Calculated properties

Al1 Ga1 Pd1 Sr1 [R3m, rhombohedral] was studied in DFT-r2SCAN, where its unscreened free-carrier plasma energy ħω_p equals 4.93 eV, its minimum unscreened plasma energy over polarizations equals 2.70 eV, its lowest plasmon energy equals 12.52 eV, its plasmonic quality factor −ε1/ε2 at 633 nm equals 0.85 and its solar-weighted absorptance of an optically thick sample equals 43 %. Al8BC5 [R-3m] was studied in DFT-r2SCAN, where its unscreened free-carrier plasma energy ħω_p equals 2.53 eV, its minimum unscreened plasma energy over polarizations equals 0.68 eV, its lowest plasmon energy equals 1.64 eV, its width of the transparent window on the high-energy side of the plasmon equals 0.00 eV, its solar-weighted absorptance of an optically thick sample equals 69 % and its luminous transmittance of a 10 nm thick film equals 89 %. Ag2 As1 S1 Se2 [Cmc21, orthorhombic] was studied in r2SCAN+rVV10, where its unscreened free-carrier plasma energy ħω_p equals 1.98 eV, its minimum unscreened plasma energy over polarizations equals 0.91 eV, its lowest plasmon energy equals 1.69 eV, its width of the transparent window on the high-energy side of the plasmon equals 0.00 eV, its solar-weighted absorptance of an optically thick sample equals 71 % and its luminous transmittance of a 10 nm thick film equals 72 %. Ag4 F1 S2 [Cmcm, orthorhombic] was studied in DFT-r2SCAN, where its unscreened free-carrier plasma energy ħω_p equals 2.84 eV, its minimum unscreened plasma energy over polarizations equals 0.66 eV, its interband absorption onset energy equals 0.59 eV, its solar-weighted absorptance of an optically thick sample equals 65 %, its luminous transmittance of a 10 nm thick film equals 80 % and its bandwidth of hyperbolic dispersion equals 1.16 eV. Within DFT-r2SCAN, Co1 Ir2 [P-3m1, trigonal] is found to have an unscreened free-carrier plasma energy ħω_p of 6.79 eV, a minimum unscreened plasma energy over polarizations of 4.36 eV, a plasmonic quality factor −ε1/ε2 at 633 nm of 0.94, a solar-weighted absorptance of an optically thick sample of 22 %, a luminous transmittance of a 10 nm thick film of 14 % and a bandwidth of hyperbolic dispersion of 0.00 eV. Ni1 Sc2 Zn1 [P4/mmm, tetragonal] was studied in DFT-r2SCAN, where its unscreened free-carrier plasma energy ħω_p equals 4.97 eV, its minimum unscreened plasma energy over polarizations equals 4.40 eV, its lowest plasmon energy equals 13.48 eV, its solar-weighted absorptance of an optically thick sample equals 43 %, its luminous transmittance of a 10 nm thick film equals 43 % and its bandwidth of hyperbolic dispersion equals 0.00 eV. Within DFT-r2SCAN, La3Au2Al7 [R-3m] is found to have an unscreened free-carrier plasma energy ħω_p of 3.69 eV, a minimum unscreened plasma energy over polarizations of 3.18 eV, a lowest plasmon energy of 13.13 eV, a plasmonic quality factor −ε1/ε2 at 633 nm of 0.10, a solar-weighted absorptance of an optically thick sample of 37 % and a luminous transmittance of a 10 nm thick film of 16 %. Within DFT-r2SCAN, Ge1 Si1 Ti1 [Cmcm, orthorhombic] is found to have an unscreened free-carrier plasma energy ħω_p of 3.05 eV, a minimum unscreened plasma energy over polarizations of 2.00 eV, a lowest plasmon energy of 18.75 eV, a solar-weighted absorptance of an optically thick sample of 47 %, a luminous transmittance of a 10 nm thick film of 18 % and a bandwidth of hyperbolic dispersion of 0.00 eV. Within DFT-r2SCAN, As3 La2 Ni4 Sb1 [P-4m2, tetragonal] is found to have an unscreened free-carrier plasma energy ħω_p of 3.51 eV, a minimum unscreened plasma energy over polarizations of 2.87 eV, a lowest plasmon energy of 15.56 eV, a solar-weighted absorptance of an optically thick sample of 48 %, a luminous transmittance of a 10 nm thick film of 29 % and a bandwidth of hyperbolic dispersion of 0.00 eV. Within DFT-r2SCAN, La1 Pt2 Sc1 Zn2 [P-3m1, trigonal] is found to have an unscreened free-carrier plasma energy ħω_p of 4.36 eV, a minimum unscreened plasma energy over polarizations of 3.97 eV, a lowest plasmon energy of 12.05 eV, a plasmonic quality factor −ε1/ε2 at 633 nm of 0.49, a solar-weighted absorptance of an optically thick sample of 39 % and a luminous transmittance of a 10 nm thick film of 40 %. Within DFT-r2SCAN, Cu2 Mg1 Y1 [Fm-3m, cubic] is found to have an unscreened free-carrier plasma energy ħω_p of 5.61 eV, a lowest plasmon energy of 12.78 eV, a plasmonic quality factor −ε1/ε2 at 633 nm of 1.4, a solar-weighted absorptance of an optically thick sample of 32 %, a luminous transmittance of a 10 nm thick film of 58 % and a mean imaginary part of the interband dielectric function from 800 to 2500 nm of 25. Within DFT-r2SCAN, Hf4 N5 Sc1 [R-3m, rhombohedral] is found to have an unscreened free-carrier plasma energy ħω_p of 7.51 eV, a minimum unscreened plasma energy over polarizations of 6.57 eV, a lowest plasmon energy of 3.12 eV, a width of the transparent window on the high-energy side of the plasmon of 0.21 eV, a plasmonic quality factor −ε1/ε2 at 633 nm of 9.1 and a solar-weighted absorptance of an optically thick sample of 12 %. Within DFT-r2SCAN, Ba1 In2 Pt2 [P4/nmm, tetragonal] is found to have an unscreened free-carrier plasma energy ħω_p of 4.44 eV, a minimum unscreened plasma energy over polarizations of 2.90 eV, a lowest plasmon energy of 10.69 eV, a plasmonic quality factor −ε1/ε2 at 633 nm of 0.72, a solar-weighted absorptance of an optically thick sample of 37 % and a luminous transmittance of a 10 nm thick film of 38 %. Ge1 Se3 Si1 [P-31m, trigonal] was studied in r2SCAN+rVV10, where its unscreened free-carrier plasma energy ħω_p equals 2.45 eV, its minimum unscreened plasma energy over polarizations equals 2.07 eV, its lowest plasmon energy equals 0.92 eV, its width of the transparent window on the high-energy side of the plasmon equals 0.00 eV, its solar-weighted absorptance of an optically thick sample equals 68 % and its luminous transmittance of a 10 nm thick film equals 45 %. Within DFT-r2SCAN, La1 Pt1 Si1 [P-6m2, hexagonal] is found to have an unscreened free-carrier plasma energy ħω_p of 4.39 eV, a minimum unscreened plasma energy over polarizations of 2.23 eV, a lowest plasmon energy of 13.72 eV, a plasmonic quality factor −ε1/ε2 at 633 nm of 0.42, a solar-weighted absorptance of an optically thick sample of 43 % and a luminous transmittance of a 10 nm thick film of 46 %. Ba2 Ga4 Si3 Zn1 [P-4m2, tetragonal] was studied in DFT-r2SCAN, where its unscreened free-carrier plasma energy ħω_p equals 4.72 eV, its minimum unscreened plasma energy over polarizations equals 1.30 eV, its lowest plasmon energy equals 12.50 eV, its plasmonic quality factor −ε1/ε2 at 633 nm equals 0.01, its solar-weighted absorptance of an optically thick sample equals 39 % and its luminous transmittance of a 10 nm thick film equals 18 %.